MPB, on r2SCAN with the gap of HSE06 run on La2SiO5 (space group P21/c) finished: minimum pitch between two waveguides at 532 nm = 1154 nm